## Sr2ScCrAsO3 (P4/nmm)
r2SCAN results
bulk modulus B0: 89 GPa

## ErWO4Br (P-1)
r2SCAN results
volume: 18 Å^3/atom